Within r2SCAN, cubic HoCu4Au in F-43m is found to have a unit cell volume (24 atoms) of 348.2 Å³.